AMSET without the carriers' screening of phonons (r2SCAN's bands fitted to HSE06's, with spin-orbit coupling) predicts that Mg2HgCdSe4 (I-42m) has a fraction of electron scattering due to polar phonons in the pure crystal at 600 K of 97 %, a thermoelectric power factor (PF) anisotropy ratio, best/worst axis, with electron doping optimised for the best axis (AMSET, T = 600 K) of 1.2, a peak n-type thermoelectric power factor S²σ at 600 K along the most favorable axis, from AMSET of 3.0 μW/(cm K²), an AMSET n-type conductivity at 600 K for n = 10¹⁹ cm⁻³ of 95 S/cm and an AMSET-calculated mobility at 600 K for an electron concentration of 10¹⁹ cm⁻³ of 59 cm²/(V s).